DFT results

r2SCAN+rVV10 gives CaCoCu2 [R3m] a unit cell volume (hexagonal axes) of 215.6 Å³, a number of atoms in the cell of 12 and a volume per atom of 17.97 Å³.
r2SCAN+D4 gives Cd2SeI2 [I-4m2] a volume of the unit cell (10 atoms) of 364.3 Å³.
rev-vdW-DF2 predicts that RuBiO₃ [P4mm] has a unit-cell volume of 64.15 Å³ and a number of formula units Z of 1.
GAM gives WO2 [Fm-3m] a unit cell volume (Z = 4) of 123.4 Å³.
DFT-HSE06 predicts that InAgCa₂Te₄ [I4̄2m] has a volume of the unit cell of 630.8 Å³ and a number of formula units Z of 2.
PBE+U gives Cr₃CoLi₂O₈ [P1̄] a volume of the conventional unit cell (Z = 1) of 141.0 Å³.
PET-OMAD-S (machine-learned potential) gives TaNbO5 [Pmm2] a volume of the conventional unit cell (14 atoms) of 193.7 Å³.
DFT-r2SCAN gives Ti2Ni9Ga [P4/mmm] a unit-cell volume of 135.1 Å³ and a number of formula units Z of 1.
r2SCAN+rVV10 gives VAgK₂Se₄ [Fddd] a unit cell volume (Z = 8) of 1792 Å³.
r2SCAN+rVV10 predicts that AuCu₃I₆ [C2/m] has a cell volume of 1222 Å³, a number of atoms in the cell of 40 and a volume per atom of 30.56 Å³.
r2SCAN+D3(BJ) gives ZrNbSn2Se8 [Pm] a conventional cell volume (12 atoms) of 308.6 Å³ and a volume per atom of 25.72 Å³.
DFT-r2SCAN predicts that ScGeAsTe₄ [Pnma] has a unit cell volume of 867.4 Å³ and a number of formula units Z of 4.
DFT-r2SCAN gives ThLa₄ [R3̄m] a volume of the conventional unit cell (hexagonal axes, 15 atoms) of 540.3 Å³ and a volume per atom of 36.02 Å³.
DFT-r2SCAN gives CuLaNaTe₄ [P4/nmm] a cell volume of 401.7 Å³ and a number of formula units Z of 2.
DFT-HSE06 gives AgGe₂P₃ [Cm] a cell volume V (12 atoms) of 250.8 Å³.
PET-OMat (a learned potential that was trained on PBE), at its own relaxed structure and not DFT's predicts that ZrSi₂ [Cmcm] has a unit cell volume of 202.1 Å³, a number of formula units Z of 4 and a volume per atom of 16.84 Å³.
DFT-PBE gives ordered In₀.₅GaAl₀.₅O₃ [Cm] a cell volume (20 atoms) of 232.1 Å³.
DFT-PBE gives Sn₄P₃ [R3̄m] a conventional cell volume (hexagonal axes, 21 atoms) of 501.7 Å³ and a volume per atom of 23.89 Å³.
DFT-r2SCAN predicts that GaTa₉CsTe₄ [P4/mmm] has a unit cell volume of 363.2 Å³ and a number of atoms in the cell of 15.
DFT (LDA) gives V₃HfSi₄ [Pm] a cell volume V (8 atoms) of 108.7 Å³ and a volume per atom of 13.59 Å³.
rVV10 predicts that Hf2TaTe6 [C2/m] has a conventional cell volume of 554.2 Å³ and a number of formula units Z of 2.
SCAN gives CsIBr2 [R-3m] a volume of the unit cell (hexagonal axes) of 480.3 Å³ and a number of formula units Z of 3.
r2SCAN+rVV10 gives Bi2InSe4 [R-3m] a cell volume (hexagonal axes, Z = 3) of 581.3 Å³.
DFT-r2SCAN predicts that Li2NiSi2 [P-3m1] has a cell volume (5 atoms) of 71.55 Å³.